| Formula | Symmetry | Case | Method | Result |
|---|---|---|---|---|
| BaSb2B4O12 | C2/c, no. 15 | evaluated at temperature T = 600 K | r2SCAN meta-GGA | cubic-to-harmonic force ratio in percent at classical thermal displacements 18; four-phonon scattering as a percentage of all scattering of heat-carrying phonons 23; Wigner coherence term as a percentage of total κ_L 35 |
| YNb3S6 | P63/mcm | at 300 K | r2SCAN meta-GGA | cubic-to-harmonic force ratio in percent at classical thermal displacements 14; four-phonon scattering as a percentage of all scattering of heat-carrying phonons 3; Wigner coherence term as a percentage of total κ_L 1 |
| diaspore (aluminium oxide hydroxide) | - | evaluated at temperature T = 300 K | r2SCAN meta-GGA | cubic-to-harmonic force ratio in percent at classical thermal displacements 13; four-phonon scattering as a percentage of all scattering of heat-carrying phonons 4; Wigner coherence term as a percentage of total κ_L 1 |
| diarsenic pentasulfide | C2/c, no. 15 | evaluated at temperature T = 300 K | r²SCAN+rVV10 | cubic-to-harmonic force ratio in percent at classical thermal displacements 17; four-phonon scattering as a percentage of all scattering of heat-carrying phonons 17; Wigner coherence term as a percentage of total κ_L 17 |
| SrHf4(AsO4)6 | R-3, no. 148 | evaluated at temperature T = 300 K | r2SCAN meta-GGA | cubic-to-harmonic force ratio in percent at classical thermal displacements 14 |
| Ba2La2Mn4O11 | Cmmm, no. 65 | evaluated at temperature T = 300 K | r²SCAN+U | cubic-to-harmonic force ratio in percent at classical thermal displacements 16; four-phonon scattering as a percentage of all scattering of heat-carrying phonons 6; Wigner coherence term as a percentage of total κ_L 12 |
| Cu2In2SiS6 | Cc, no. 9 | evaluated at temperature T = 300 K | r2SCAN meta-GGA | cubic-to-harmonic force ratio in percent at classical thermal displacements 19; four-phonon scattering as a percentage of all scattering of heat-carrying phonons 14; Wigner coherence term as a percentage of total κ_L 17 |
| rubidium barium orthophosphate | Pnma, no. 62 | evaluated at temperature T = 300 K | r2SCAN meta-GGA | cubic-to-harmonic force ratio in percent at classical thermal displacements 14 |